DFT results

When Pd₄Ni₃Sn₂ [C2/m] is calculated with PBEsol, the conventional cell volume is 255.8 Å³ and the number of formula units Z is 2.
We ran r2SCAN+rVV10 on chromium disulfide [Pa3̄] and found that its conventional cell volume is 189.9 Å³ and its number of formula units Z is 4.
We ran PBE on Al₄HfZrC₅ [R3m] and found that its conventional cell volume (hexagonal axes) is 396.8 Å³ and its number of atoms in the cell is 33.
We ran PET-OMAD-S (machine-learned potential) on bismuth oxyselenide [I4/mmm] and found that its conventional cell volume is 181.9 Å³, its number of formula units Z is 2 and its volume per atom is 18.19 Å³.
We ran PBE on Na3LiBr4 [Pm-3m] and found that its conventional cell volume (8 atoms) is 208.3 Å³ and its volume per atom is 26.04 Å³.
When C13H8Cu2N3O4 [Cc] is calculated with r2SCAN+rVV10, the conventional cell volume is 1276 Å³, the number of formula units Z is 4 and the volume per atom is 10.63 Å³.
When molybdenum monoboride [P6̄m2] is calculated with r²SCAN, the conventional cell volume (2 atoms) is 22.70 Å³.
We ran PBEsol on BeSe [P42/mnm] and found that its conventional cell volume is 141.5 Å³, its number of formula units Z is 4 and its volume per atom is 17.68 Å³.